First-principles data

| compound | symmetry | theory | remark | result |
|---|---|---|---|---|
| Ba2Gd2Si4O13 | C2/c | r2SCAN | - | stiffness coefficient c11 174 GPa; stiffness coefficient c12 49.7 GPa; stiffness coefficient c13 58.2 GPa; stiffness coefficient c22 137 GPa; stiffness coefficient c23 70.3 GPa; stiffness coefficient c33 149 GPa |
| ErPtGe₂ | Immm, #71 | r2SCAN | - | stiffness coefficient c11 197 GPa; stiffness coefficient c12 64.9 GPa; stiffness coefficient c13 107 GPa; stiffness coefficient c22 258 GPa; stiffness coefficient c23 79.8 GPa; stiffness coefficient c33 183 GPa |
| Y₃RuN | Cmcm, #63 | r2SCAN | - | stiffness coefficient c11 176 GPa; stiffness coefficient c12 68.3 GPa; stiffness coefficient c13 52.1 GPa; stiffness coefficient c22 166 GPa; stiffness coefficient c23 73.6 GPa; stiffness coefficient c33 185 GPa |
| VAgAl | P4/nmm, #129 | r2SCAN | - | stiffness coefficient c11 202 GPa; stiffness coefficient c12 116 GPa; stiffness coefficient c13 95.9 GPa; stiffness coefficient c33 175 GPa; stiffness coefficient c44 84.0 GPa; stiffness coefficient c66 102 GPa |
| MnC₆O₆N₂H₆S₂F₆ | P-1, #2 | r²SCAN+U+rVV10 | - | stiffness coefficient c24 1.2 GPa; stiffness coefficient c25 4.8 GPa; stiffness coefficient c26 7.2 GPa; stiffness coefficient c34 -3.8 GPa; stiffness coefficient c35 1.3 GPa; stiffness coefficient c36 -2.7 GPa |
| ZnFeSnF6 | C2 | r²SCAN+U | - | stiffness coefficient c44 24.3 GPa; stiffness coefficient c55 28.8 GPa; stiffness coefficient c66 20.6 GPa; stiffness coefficient c15 -11.7 GPa; stiffness coefficient c25 4.0 GPa; stiffness coefficient c35 -1.8 GPa |
| SrAg₃Zn₂ | Cmcm, #63 | r2SCAN | - | stiffness coefficient c11 77.0 GPa; stiffness coefficient c12 40.6 GPa; stiffness coefficient c13 40.4 GPa; stiffness coefficient c22 97.4 GPa; stiffness coefficient c23 55.1 GPa; stiffness coefficient c33 103 GPa |
| SrMgCu₄ | F-43m, #216 | r2SCAN | - | stiffness coefficient c11 102 GPa; stiffness coefficient c12 59.9 GPa; stiffness coefficient c44 21.2 GPa |
| BaTeS₂ | Imm2, #44 | r²SCAN+rVV10 and r²SCAN | - | stiffness coefficient c44 20.7 GPa; stiffness coefficient c55 19.0 GPa; stiffness coefficient c66 8.6 GPa |
| SrSn₂O₃ | Pcca, #54 | r²SCAN+rVV10 | elastically unstable | stiffness coefficient c11 92.4 GPa; stiffness coefficient c12 6.0 GPa; stiffness coefficient c13 31.6 GPa; stiffness coefficient c22 18.4 GPa; stiffness coefficient c23 5.5 GPa; stiffness coefficient c33 46.9 GPa |
| BaSr₂Ga₂Ge₂ | Immm, #71 | r2SCAN | - | stiffness coefficient c11 103 GPa; stiffness coefficient c12 16.6 GPa; stiffness coefficient c13 18.6 GPa; stiffness coefficient c22 83.4 GPa; stiffness coefficient c23 25.2 GPa; stiffness coefficient c33 88.8 GPa |
| MnTi₄(PO₄)₆ | R-3, #148 | r²SCAN+U | - | stiffness coefficient c11 225 GPa; stiffness coefficient c12 88.5 GPa; stiffness coefficient c13 76.3 GPa; stiffness coefficient c33 142 GPa; stiffness coefficient c44 53.6 GPa; stiffness coefficient c14 -6.7 GPa |
| CoNi₃Ga₄ | I4/mmm, #139 | r2SCAN | - | stiffness coefficient c11 285 GPa; stiffness coefficient c12 78.2 GPa; stiffness coefficient c13 151 GPa; stiffness coefficient c33 219 GPa; stiffness coefficient c44 101 GPa; stiffness coefficient c66 33.4 GPa |
| Pd₆Al₅ | Immm, #71 | r2SCAN | - | stiffness coefficient c44 52.0 GPa; stiffness coefficient c55 13.8 GPa; stiffness coefficient c66 70.6 GPa |
| Zr2PtGe2 | C2/m | r2SCAN | - | stiffness coefficient c44 89.9 GPa; stiffness coefficient c55 67.1 GPa; stiffness coefficient c66 75.5 GPa; stiffness coefficient c15 0.7 GPa; stiffness coefficient c25 14.7 GPa; stiffness coefficient c35 15.8 GPa |
| Cu2ZnSiSeS3 | Cm | r2SCAN | - | stiffness coefficient c11 146 GPa; stiffness coefficient c12 42.6 GPa; stiffness coefficient c13 67.6 GPa; stiffness coefficient c22 137 GPa; stiffness coefficient c23 68.3 GPa; stiffness coefficient c33 113 GPa |
| La₈Si₅Sb | I-4, #82 | r2SCAN | - | stiffness coefficient c16 2.6 GPa |
| Mg₃Ag₄In | P4/mmm, #123 | r2SCAN | - | stiffness coefficient c11 138 GPa; stiffness coefficient c12 20.8 GPa; stiffness coefficient c13 66.3 GPa; stiffness coefficient c33 94.5 GPa; stiffness coefficient c44 56.1 GPa; stiffness coefficient c66 12.2 GPa |
| grumiplucite (Bi₂HgS₄) | - | r²SCAN+rVV10 | - | stiffness coefficient c46 -3.7 GPa |
| C10H16Ag2I4N4 | P-1 | r²SCAN+rVV10 | - | stiffness coefficient c11 27.3 GPa; stiffness coefficient c12 7.6 GPa; stiffness coefficient c13 9.3 GPa; stiffness coefficient c22 20.3 GPa; stiffness coefficient c23 8.0 GPa; stiffness coefficient c33 29.2 GPa |
| LaRu | P6₃/mmc, #194 | r2SCAN | - | stiffness coefficient c11 109 GPa; stiffness coefficient c12 75.5 GPa; stiffness coefficient c13 58.2 GPa; stiffness coefficient c33 228 GPa; stiffness coefficient c44 16.2 GPa |
| LaCu₆ | P2₁/c, #14 | r2SCAN | - | stiffness coefficient c44 39.4 GPa; stiffness coefficient c66 30.5 GPa; stiffness coefficient c46 -3.0 GPa |
| K6HgSe4 | P63mc | r²SCAN+rVV10 | - | stiffness coefficient c11 39.2 GPa; stiffness coefficient c12 19.2 GPa; stiffness coefficient c13 15.6 GPa; stiffness coefficient c33 22.4 GPa; stiffness coefficient c44 9.8 GPa |
| C₅H₇AgO₂ | P2₁/c, #14 | r²SCAN+rVV10 | - | stiffness coefficient c11 24.5 GPa; stiffness coefficient c12 14.6 GPa; stiffness coefficient c13 17.2 GPa; stiffness coefficient c22 37.2 GPa; stiffness coefficient c23 13.7 GPa; stiffness coefficient c33 34.4 GPa |